When Ca2PtAs2 (space group C2/m) is calculated with PET-OMat-S (machine-learned potential), the volume of the unit cell is 461.0 Å³ and the number of atoms in the cell is 20.

When FeCoSn2 (space group P2/m) is calculated with DFT (PBE), the unit cell volume (12 atoms) is 210.1 Å³.

We ran hybrid DFT (HSE06) on Ga3AlBP5 (space group R3m) and found that its unit cell volume (hexagonal axes, 30 atoms) is 560.2 Å³.

When Zr4C2PSe (space group P-6m2) is calculated with BEEF-vdW, the unit cell volume (8 atoms) is 129.7 Å³ and the volume per atom is 16.21 Å³.